DFT results

CsTlTeF$_6$ (P3) by r2SCAN shifted to the HSE06 gap+SOC => real part of the refractive index at 589 nm with the electric field perpendicular to c 1.76, refractive index along the c axis at 589 nm 1.69
LaZn$_5$ (P6/mmm) by r2SCAN meta-GGA => electron-phonon resistivity at 300 K 31.0 μΩ-cm
Ag$_3$Sc$_3$TiTe$_8$ (R$\bar{3}$m) by r2SCAN+rVV10 => real permittivity ε′ at 633 nm 11, ε″(633 nm) 7.5
2H-molybdenum ditelluride (P6$_3$/mmc), +1% uniaxial strain along [11-20], other dimensions held by rev-vdW-DF2 => lowest optical phonon frequency at Γ (imaginary shown as negative) 24.09 cm^-1
TmB₂C₂ (No. 127) by r2SCAN meta-GGA => wavelength of the dip in reflectivity 440 nm, reflectance at the dip 21 %
Ba3BiP (Pnma) by HSE06 hybrid DFT => calculated minimum direct band gap 1.24 eV, calculated E$_g$^SOC 1.06 eV, calculated direct band gap with SOC 1.06 eV
Na2CuP2O7 (C2/c) by r2SCAN meta-GGA => total magnetic moment per atom 0.00 μ_B/atom
cubic TiN (100) with a cubic NdCd (100) overlayer by r2SCAN+rVV10 => interfacial work of separation 1.71 J/m^2, shortest film–substrate distance 2.50 Å, work function of NdCd minus that of TiN 0.113 eV
IrSe2F (R3m) by r2SCAN+rVV10 => formation energy from the elements -0.70 eV atom⁻¹
SrCu$_2$GeSi (I4mm), (001)-oriented surface, outermost layer Ge, subsurface 2 Cu by r2SCAN meta-GGA => work function 4.65 eV
CaPt$_3$P (P4/nmm) by r2SCAN meta-GGA => T$_c$ (μ* = 0.10) 8.7 K, T$_c$ (μ* = 0.16) 6.3 K
Li31Mg7Mn6N26 (P1) by r2SCANh (remark: the magnetic order is undecided) => largest atom-resolved magnetic moment 1.58 μ_B, magnetization 0.15 T, energy of the lowest non-ferromagnetic order relative to the ferromagnetic state 1 meV per magnetic atom
VCu$_8$ (I4/mmm), +1.5% uniaxial strain along [001] by PBEsol+DMFT (remark: not the ground state) => highest long-lived on-site d-electron moment in the paramagnetic (PM) phase 2.664 μ_B, largest instantaneous d-shell moment m$_{inst}$ 3.038 μ_B
C10H11Cl5N2Re (P21/m) by r2SCAN+rVV10 shifted to the HSE06 gap => long-wavelength index of refraction 1.84, electronic contribution to the dielectric constant 3.39, 589 nm refractive index 1.89, long-wavelength birefringence 0.180, Δn(589 nm) 0.189, Abbe number V$_d$ 20
Sr$_2$CaO$_3$ (P$\bar{3}$m1), at 300 K by r2SCAN meta-GGA => κ$_{lat}$ (a axis) 7.6 W/m·K, phonon thermal conductivity along b 7.6 W/m·K, κ$_{lat}$ (c axis) 7.5 W/m·K
K$_3$SeO$_4$F (P$\bar{4}$3m) by HSE06 hybrid DFT => m$_e$* 0.57 m_e